Formula, Symmetry, Theory, Result
As2Bi4S3, P-3m1, r2SCAN+rVV10, mean atoms-in-molecules (AIM) basin volume for Bi 24.2 Å3; mean atoms-in-molecules (AIM) basin volume for As 27.5 Å3; mean atoms-in-molecules (AIM) basin volume for S 28.5 Å3
Al2Pd8Sb, Imm2, r2SCAN, mean atoms-in-molecules (AIM) basin volume for Pd 17.7 Å3; mean atoms-in-molecules (AIM) basin volume for Al 6.6 Å3; mean atoms-in-molecules (AIM) basin volume for Sb 16.5 Å3